Ag2Cu2AsO6 (C2/m)
functional: DFT-r2SCAN
remark: metallic, and in good metals electrons carry most of the heat
bulk modulus divided by modulus of rigidity: 2.80
P-wave velocity V_P: 4.52 km/s
transverse acoustic velocity: 2.22 km/s
mean sound velocity v_m: 2.50 km/s
Debye temperature θ_D: 321 K
glass limit of κ_lat: 0.93 W m⁻¹ K⁻¹

C6H9ClN2O6S (P2_1)
functional: r²SCAN+rVV10
bulk modulus divided by modulus of rigidity: 2.07
P-wave velocity V_P: 4.38 km/s
transverse acoustic velocity: 2.38 km/s
mean sound velocity v_m: 2.65 km/s
Debye temperature θ_D: 371 K
glass limit of κ_lat: 1.1 W m⁻¹ K⁻¹

lutetium chromium silicide LuCr2Si2 (I4/mmm)
functional: DFT-r2SCAN
remark: metallic, and in good metals electrons carry most of the heat
bulk modulus divided by modulus of rigidity: 1.54
P-wave velocity V_P: 5.33 km/s
transverse acoustic velocity: 3.15 km/s
mean sound velocity v_m: 3.49 km/s
Debye temperature θ_D: 410 K
glass limit of κ_lat: 1.0 W m⁻¹ K⁻¹

Sr3Ca4Ag4 (Immm)
functional: DFT-r2SCAN
remark: metallic, and in good metals electrons carry most of the heat
bulk modulus divided by modulus of rigidity: 2.69
P-wave velocity V_P: 3.21 km/s
transverse acoustic velocity: 1.60 km/s
mean sound velocity v_m: 1.80 km/s
Debye temperature θ_D: 167 K
glass limit of κ_lat: 0.35 W m⁻¹ K⁻¹

lanthanum iron zinc carbide La2FeZnC (P4/mmm)
functional: DFT-r2SCAN
remark: metallic, and in good metals electrons carry most of the heat
bulk modulus divided by modulus of rigidity: 1.97
P-wave velocity V_P: 4.50 km/s
transverse acoustic velocity: 2.48 km/s
mean sound velocity v_m: 2.76 km/s
Debye temperature θ_D: 295 K
glass limit of κ_lat: 0.68 W m⁻¹ K⁻¹

copper uranium oxide CuU3O10 (P-1)
functional: DFT-r2SCAN
bulk modulus divided by modulus of rigidity: 2.30
P-wave velocity V_P: 4.46 km/s
transverse acoustic velocity: 2.34 km/s
mean sound velocity v_m: 2.62 km/s
Debye temperature θ_D: 318 K
glass limit of κ_lat: 0.85 W m⁻¹ K⁻¹

Pd5P2 (C2/c)
functional: DFT-r2SCAN
remark: metallic, and in good metals electrons carry most of the heat
bulk modulus divided by modulus of rigidity: 4.77
P-wave velocity V_P: 4.56 km/s
transverse acoustic velocity: 1.85 km/s
mean sound velocity v_m: 2.09 km/s
Debye temperature θ_D: 253 K
glass limit of κ_lat: 0.76 W m⁻¹ K⁻¹

ScHfPd2 (Fm-3m)
functional: DFT-r2SCAN
remark: metallic, and in good metals electrons carry most of the heat
bulk modulus divided by modulus of rigidity: 3.87
P-wave velocity V_P: 4.34 km/s
transverse acoustic velocity: 1.90 km/s
mean sound velocity v_m: 2.15 km/s
Debye temperature θ_D: 244 K
glass limit of κ_lat: 0.66 W m⁻¹ K⁻¹

intermetallic Mg8Pd2Zn (C2/m)
functional: DFT-r2SCAN
remark: metallic, and in good metals electrons carry most of the heat
bulk modulus divided by modulus of rigidity: 2.10
P-wave velocity V_P: 4.88 km/s
transverse acoustic velocity: 2.63 km/s
mean sound velocity v_m: 2.94 km/s
Debye temperature θ_D: 328 K
glass limit of κ_lat: 0.79 W m⁻¹ K⁻¹

intermetallic MgIn2Bi2 (Cm)
functional: r²SCAN+rVV10
remark: metallic, and in good metals electrons carry most of the heat
bulk modulus divided by modulus of rigidity: 4.22
P-wave velocity V_P: 2.32 km/s
transverse acoustic velocity: 0.98 km/s
mean sound velocity v_m: 1.11 km/s
Debye temperature θ_D: 106 K
glass limit of κ_lat: 0.25 W m⁻¹ K⁻¹

hexagonal lithium cadmium borate
functional: DFT-r2SCAN
bulk modulus divided by modulus of rigidity: 3.27
P-wave velocity V_P: 5.47 km/s
transverse acoustic velocity: 2.55 km/s
mean sound velocity v_m: 2.87 km/s
Debye temperature θ_D: 386 K
glass limit of κ_lat: 1.2 W m⁻¹ K⁻¹

Ag2Ga2Te3S (C2)
functional: r²SCAN+rVV10
bulk modulus divided by modulus of rigidity: 2.88
P-wave velocity V_P: 3.53 km/s
transverse acoustic velocity: 1.72 km/s
mean sound velocity v_m: 1.93 km/s
Debye temperature θ_D: 190 K
glass limit of κ_lat: 0.42 W m⁻¹ K⁻¹